Formula; Space group; Theory; Remark; E_f [eV per atom]
ScGaF6; No. 148; RPA@r2SCAN; -; -3.50
NdAlGe; No. 109; MS2; -; -0.74
Mg2Zr2Ga; No. 139; GGA-PBEsol; -; -0.25
Au2InAlTe4; No. 82; OFR2; doubtful: it includes the strain energy of another functional's geometry; -0.26
LaMg3Ni; No. 11; r2SCAN meta-GGA; -; -0.14
Hf2GeN; No. 194; r2SCAN meta-GGA; -; -1.19
Ta3Ru; No. 63; PET-OMat-S (machine-learned potential); -; -0.23
Cu2HgSnTe4; I-42m; GGA-PBEsol; -; -0.12